Formula & Space group & Functional & Result \\
\hline
ThSi2 & P6/mmm, hexagonal & r²SCAN & imaginary part of the dielectric constant due to interband transitions at 0.5 eV 69; imaginary part of the dielectric constant due to interband transitions at 0.75 eV 82; imaginary part of the dielectric constant due to interband transitions at 1 eV 77; imaginary part of the dielectric constant due to interband transitions at 1.25 eV 56; imaginary part of the dielectric constant due to interband transitions at 1.5 eV 29; imaginary part of the dielectric constant due to interband transitions at 2 eV 17 \\
C7H3Cl2N & C2/m, monoclinic & HSE & computed direct band gap 4.27 eV; computed band gap with SOC 4.12 eV \\